RaBaCe2As4 (Imma) by r2SCAN+rVV10 => net magnetisation 0.00 μB per formula unit
Co3Te4 (C2/m, #12) by r²SCAN => total spin moment 0.00 μB/formula unit
Be8SnSi8Sb15 (C2, #5) by GGA-PBEsol => total magnetic moment 0.00 μB per formula unit
Rh2PbSi (Pmmn, #59) by r²SCAN => net magnetic moment 0.00 μB/formula unit
YScBiTe (R3m, #160) by r2SCAN+rVV10 => total magnetic moment per formula unit 0.71 μB
BaBeSiO4 (P213) by r²SCAN => magnetic moment per formula unit 0.00 μB
C14H14CuN4O6 (P-1) by r2SCAN+rVV10 => magnetic moment 1.00 μB/formula unit
Ba3Al2SiO8 (P3m1, #156) by r²SCAN => magnetic moment 0.00 μB per formula unit
Zn2Mo3O8 (P63mc, #186) by r2SCAN+U => M_tot per f.u. 0.00 μ_B
SrVF6 (R-3m, #166) by LDA+U (remark: another spin order may be lower) => total magnetic moment per formula unit 1.00 μB
Zr4CN3 (C2/m) by r²SCAN => total spin moment 0.00 μB per formula unit
InPbCrF6 (P3, #143) by rVV10 (remark: another spin order may be lower) => total magnetic moment 3.00 μB per formula unit